Compound  Space group  Method  Result
tetragonal Ni$_4$Be$_2$GeSi  P4/mmm, No. 123  r2SCAN, harmonic  upper-to-lower edge frequency ratio of the lowest phonon band gap (r2SCAN, 1 if no gap) 1.22; vibrational zero-point energy at the r²SCAN level 45.8 meV atom⁻¹; r²SCAN-calculated S$_{vib}$ at 298 K 204.8 J/(mol K); volumetric heat capacity at 298 K in the harmonic approximation (r2SCAN) 3.57 MJ/(m³·K)
rhombohedral HgCdSeS  R3m, No. 160  r2SCAN, harmonic  upper-to-lower edge frequency ratio of the lowest phonon band gap (r2SCAN, 1 if no gap) 1.05; vibrational zero-point energy at the r²SCAN level 24.6 meV atom⁻¹; r²SCAN-calculated S$_{vib}$ at 298 K 178.0 J/(mol K)
hexagonal CaNi$_5$  P6/mmm, No. 191  r2SCAN, harmonic  upper-to-lower edge frequency ratio of the lowest phonon band gap (r2SCAN, 1 if no gap) 1; vibrational zero-point energy at the r²SCAN level 34.3 meV atom⁻¹; r²SCAN-calculated S$_{vib}$ at 298 K 183.6 J/(mol K)
tetragonal YZr$_2$N$_3$  I4/mmm, No. 139  r2SCAN, harmonic  upper-to-lower edge frequency ratio of the lowest phonon band gap (r2SCAN, 1 if no gap) 1.05; vibrational zero-point energy at the r²SCAN level 59.1 meV atom⁻¹; r²SCAN-calculated S$_{vib}$ at 298 K 120.0 J/(mol K)
trigonal Mn$_5$Al  P-3m1, No. 164  r2SCAN, harmonic  upper-to-lower edge frequency ratio of the lowest phonon band gap (r2SCAN, 1 if no gap) 1.19; vibrational zero-point energy at the r²SCAN level 33.3 meV atom⁻¹; r²SCAN-calculated S$_{vib}$ at 298 K 189.6 J/(mol K)
hexagonal MgWN$_2$  P6$_3$/mmc, No. 194  r2SCAN, harmonic  upper-to-lower edge frequency ratio of the lowest phonon band gap (r2SCAN, 1 if no gap) 1.2; vibrational zero-point energy at the r²SCAN level 82.8 meV atom⁻¹; r²SCAN-calculated S$_{vib}$ at 298 K 54.0 J/(mol K)
PbPt4Rh3O8  R-3m  r2SCAN, harmonic  upper-to-lower edge frequency ratio of the lowest phonon band gap (r2SCAN, 1 if no gap) 1.05; vibrational zero-point energy at the r²SCAN level 63.4 meV atom⁻¹; r²SCAN-calculated S$_{vib}$ at 298 K 382 J/(mol K)
orthorhombic Ba$_2$ZnAs$_2$  Ibam, No. 72  r2SCAN, harmonic  upper-to-lower edge frequency ratio of the lowest phonon band gap (r2SCAN, 1 if no gap) 1; vibrational zero-point energy at the r²SCAN level 20.4 meV atom⁻¹; r²SCAN-calculated S$_{vib}$ at 298 K 217.5 J/(mol K)